Formula  Symmetry  Functional  Result
Cu₃TaSe₄(110) [P4̄3m]/AgYTe₂(100) [P4̄2₁m]  -  r2SCAN+rVV10  minimum atom–atom distance between film and substrate 2.50 angstrom
C₁₂H₁₇NO₇  C2  r2SCAN+rVV10  formation energy from the elements -0.4 eV atom⁻¹